First-principles data

r²SCAN gives GaSc₂S₄ (R3̄m, no. 166) an energy of formation of -1.66 eV/atom.
r²SCAN predicts that manganous fluoride (Pa3̄, no. 205) has an energy of formation of -2.88 eV/atom. Experiment gives MnF2 (P42/mnm) a formation enthalpy of -190 kcal/mol (298 K).
r²SCAN predicts that Zn₄ZrHf (F4̄3m, no. 216) has an energy of formation of -0.33 eV/atom.
LDA predicts that PbCo₅Ge (P4/mmm, no. 123) has an energy of formation of 0.27 eV/atom.